Formula & Symmetry & Theory & Result \\
\hline
trigonal BiAlSbO$_6$ & P$\bar{3}$1c & r2SCAN & nearest neighbours (Al–O) 1.91 Å; nearest neighbours (Sb–O) 1.98 Å; nearest neighbours (Bi–O) 2.27 Å \\
C7H4O3S & P21/c & r2SCAN+rVV10 & nearest neighbours (H–O) 0.98 Å; nearest neighbours (C–H) 1.08 Å; nearest neighbours (C–O) 1.22 Å; nearest neighbours (C–C) 1.38 Å; nearest neighbours (C–S) 1.75 Å \\
rhombohedral ScNi$_3$Al$_9$ & R32 & r2SCAN & nearest neighbours (Ni–Al) 2.31 Å; nearest neighbours (Sc–Al) 2.91 Å \\
monoclinic Pd$_8$AgTe$_2$ & C2/m & r2SCAN & nearest neighbours (Pd–Te) 2.59 Å; nearest neighbours (Pd–Ag) 2.76 Å \\
triclinic C$_{32}$H$_{28}$Cl$_2$CuN$_4$O$_2$ & P$\bar{1}$ & r2SCAN+rVV10 & nearest neighbours (H–C) 1.08 Å; nearest neighbours (C–O) 1.22 Å; nearest neighbours (N–C) 1.28 Å; nearest neighbours (C–C) 1.38 Å; nearest neighbours (N–Cu) 2.01 Å; nearest neighbours (Cu–Cl) 2.29 Å \\
tetragonal SrAg$_2$Sb$_2$ & P4/nmm & r2SCAN+rVV10 & nearest neighbours (Ag–Sb) 2.67 Å; nearest neighbours (Sr–Sb) 3.50 Å \\
CsRb2Ag3P2 & R-3m & r2SCAN+rVV10 & nearest neighbours (Ag–P) 2.45 Å; nearest neighbours (Rb–P) 3.42 Å; nearest neighbours (Cs–Rb) 3.85 Å \\
ThSn2F8 & C2/m & r2SCAN+rVV10 & nearest neighbours (Sn–F) 2.16 Å; nearest neighbours (Th–F) 2.29 Å \\
HfCoPdGa & F-43m & r2SCAN & nearest neighbours (Co–Ga) 2.70 Å; nearest neighbours (Hf–Co) 2.70 Å; nearest neighbours (Hf–Pd) 2.70 Å \\
CeB2O4Br & P-1 & r2SCAN+U & nearest neighbours (B–O) 1.33 Å; nearest neighbours (Ce–O) 2.39 Å; nearest neighbours (B–Br) 2.94 Å \\
hexagonal BaCu & P6$_3$/mmc & r2SCAN+rVV10 & nearest neighbours (Cu–Cu) 2.55 Å; nearest neighbours (Ba–Cu) 3.28 Å \\
tetragonal AcCdPO & P4/nmm & r2SCAN & nearest neighbours (Ac–O) 2.48 Å; nearest neighbours (Cd–P) 2.69 Å \\
Ag9InAl2 & P4/mmm & r2SCAN & nearest neighbours (Ag–Ag) 2.85 Å; nearest neighbours (Ag–Al) 2.85 Å; nearest neighbours (Ag–In) 2.91 Å \\
monoclinic AuIn$_5$Te$_8$ & C2 & r2SCAN+rVV10 & nearest neighbours (Au–Te) 2.73 Å; nearest neighbours (In–Te) 2.77 Å \\
monoclinic KBe$_2$GaF$_8$ & C2/m & r2SCAN & nearest neighbours (Be–F) 1.47 Å; nearest neighbours (Ga–F) 1.87 Å; nearest neighbours (K–F) 2.72 Å \\
monoclinic Ag$_2$PaBr$_8$ & C2/m & r2SCAN+rVV10 & nearest neighbours (Ag–Br) 2.56 Å; nearest neighbours (Pa–Br) 2.70 Å \\
monoclinic LuB$_{12}$H$_{12}$ & C2/c & r2SCAN & nearest neighbours (B–H) 1.19 Å; nearest neighbours (Lu–H) 2.19 Å \\
rhombohedral KFe(CO$_3$)$_2$ & R$\bar{3}$ & r2SCAN+U & nearest neighbours (C–O) 1.28 Å; nearest neighbours (Fe–O) 2.02 Å; nearest neighbours (K–O) 2.72 Å \\
perovskite FeTiO3 & Pnma & r2SCAN+U & nearest neighbours (Ti–O) 1.95 Å; nearest neighbours (Fe–O) 2.06 Å \\
tetragonal EuAgMo$_2$O$_8$ & I$\bar{4}$ & r2SCAN & nearest neighbours (Mo–O) 1.78 Å; nearest neighbours (Eu–O) 2.43 Å; nearest neighbours (Ag–O) 2.49 Å \\
C36 Laves phase ScFe$_2$ & - & r2SCAN & nearest neighbours (Fe–Fe) 2.48 Å; nearest neighbours (Sc–Fe) 2.92 Å \\
K2SeO4 & Pnma & r2SCAN & nearest neighbours (Se–O) 1.64 Å; nearest neighbours (K–O) 2.62 Å \\
tetragonal Ti$_4$Fe & I4/mmm & r2SCAN & nearest neighbours (Ti–Fe) 2.55 Å; nearest neighbours (Ti–Ti) 2.84 Å \\
tetragonal YbRuGe & P4/nmm & r2SCAN & nearest neighbours (Ru–Ge) 2.50 Å; nearest neighbours (Yb–Ru) 2.94 Å \\
monoclinic CsTl$_2$ScF$_6$ & P2$_1$/c & r2SCAN & nearest neighbours (Sc–F) 2.02 Å; nearest neighbours (Tl–F) 2.68 Å; nearest neighbours (Cs–F) 2.90 Å \\
SrPdCuP2 & I-4m2 & r2SCAN & nearest neighbours (P–P) 2.29 Å; nearest neighbours (Cu–P) 2.47 Å; nearest neighbours (Pd–P) 2.47 Å; nearest neighbours (Sr–P) 3.16 Å \\
C12H34Cl6O14Tb2 & P-1 & r2SCAN+rVV10 & nearest neighbours (H–O) 0.98 Å; nearest neighbours (H–C) 1.09 Å; nearest neighbours (H–Cl) 1.97 Å; nearest neighbours (Tb–O) 2.34 Å \\
triclinic NaAuSiH$_6$ & P1 & r2SCAN+rVV10 & nearest neighbours (Si–H) 1.48 Å; nearest neighbours (Au–H) 1.63 Å; nearest neighbours (Na–H) 2.23 Å \\
CaAu6Zn6 & Immm & r2SCAN & nearest neighbours (Zn–Zn) 2.60 Å; nearest neighbours (Au–Zn) 2.67 Å; nearest neighbours (Ca–Au) 3.02 Å \\
tetragonal TiAuAl$_2$ & P4/mmm & r2SCAN & nearest neighbours (Au–Al) 2.79 Å; nearest neighbours (Ti–Al) 2.79 Å \\
monoclinic MgMnSb$_2$S$_4$Br$_2$ & C2/m & r2SCAN+rVV10 & nearest neighbours (Sb–S) 2.49 Å; nearest neighbours (Mn–S) 2.50 Å; nearest neighbours (Mg–S) 2.62 Å; nearest neighbours (Mg–Br) 2.64 Å \\
tetragonal CaMnPdAs$_2$ & I$\bar{4}$m2 & r2SCAN & nearest neighbours (Mn–As) 2.54 Å; nearest neighbours (Pd–As) 2.54 Å; nearest neighbours (Ca–As) 3.22 Å \\